Computed values

ErCuO₂ (No. 194) by r2SCAN+U → cell volume V (8 atoms) 118.8 Å³
211 MAX phase Nb₂AlC by r²SCAN → cell volume V 116.4 Å³, number of formula units Z 2
ZrN₂ (No. 140) by r²SCAN → cell volume V 120.5 Å³, number of atoms in the cell 12, volume per atom 10.04 Å³
Na₄Ag₂Co₃O₆ (No. 15) by PBE+U → cell volume V (60 atoms) 802.8 Å³, volume per atom 13.38 Å³
Sn₂P₂S₆ (No. 7) by RPBE (remark: it relaxed far from the starting structure) → cell volume V (20 atoms) 728.2 Å³
WMoRu₆ (No. 187) by GAM → cell volume V 113.3 Å³, number of formula units Z 1
BaMnSb₂ (No. 139) by PBEsol → cell volume V (Z = 4) 460.0 Å³
MgSiF6 (Fm-3m) by PBE0 → cell volume V 394.6 Å³, number of atoms in the cell 32
HgTe₂ (No. 115) by r2SCAN+rVV10 → cell volume V (3 atoms) 94.74 Å³, volume per atom 31.58 Å³
La₂AuZn (No. 6) by MACE-MPA-0 (machine-learned potential) (remark: doubtful) → cell volume V 110.8 Å³, number of atoms in the cell 4
Ba2Mg3Si (R-3m) by PBEsol → cell volume V (hexagonal axes, 18 atoms) 508.5 Å³
PbHf₂O₆ (No. 136) by r²SCAN → cell volume V 235.3 Å³, number of formula units Z 2
LiGeCl3 (R3c) by r²SCAN → cell volume V (hexagonal axes, Z = 6) 684.0 Å³
ZnFe2V3O11 (P-1) by r2SCAN+U → cell volume V 417.5 Å³, number of atoms in the cell 34, volume per atom 12.28 Å³
BaAlSiH (No. 156) by LDA → cell volume V 79.33 Å³, number of formula units Z 1
L12 Pt3Ga (Pm-3m) by r²SCAN → cell volume V 59.81 Å³, number of formula units Z 1, volume per atom 14.95 Å³
Al₃As₂Sb (No. 44) by LDA → cell volume V 290.5 Å³, number of formula units Z 2
CSi2 (P-3m1) by GFN1-xTB (tight binding) → cell volume V 95.76 Å³, number of formula units Z 2
Ir₂CoAl₃ (No. 164) by rSCAN → cell volume V (Z = 1) 76.83 Å³
MnPd₃Cu₄ (No. 71) by r²SCAN → cell volume V (Z = 2) 211.4 Å³, volume per atom 13.21 Å³
ZrTi₃O₈ (No. 21) by GFN1-xTB (tight binding) → cell volume V 259.9 Å³, number of formula units Z 2
Al₂O₃ (No. 148) by rigid-ion Morse (force field) → cell volume V (hexagonal axes) 258.8 Å³, number of atoms in the cell 30, volume per atom 8.627 Å³
SrPd₃Se₄ (No. 223) by r²SCAN → cell volume V 353.4 Å³, number of atoms in the cell 16, volume per atom 22.09 Å³
beta-quartz GeO₂ by PBE → cell volume V (9 atoms) 151.3 Å³